Calculated properties

Q: What does r²SCAN give for MgZn12 (R-3)?
A: The magnetic moment is 0.00 μB/formula unit.

Q: What does r2SCAN+rVV10 give for Rb3YNp2Se6 (C2/m)?
A: The net moment is 8.00 μB/formula unit.